Simulation summary

Y2Se2S (space group Cmcm) by r2SCAN -> elastic tensor component C11 139 GPa, elastic tensor component C12 42.8 GPa, elastic tensor component C13 45.3 GPa, elastic tensor component C22 122 GPa, elastic tensor component C23 55.1 GPa, elastic tensor component C33 121 GPa
Cu(BF4)F (space group C2/c) by r2SCAN -> elastic tensor component C11 31.0 GPa, elastic tensor component C12 15.9 GPa, elastic tensor component C13 18.7 GPa, elastic tensor component C22 29.8 GPa, elastic tensor component C23 9.1 GPa, elastic tensor component C33 83.5 GPa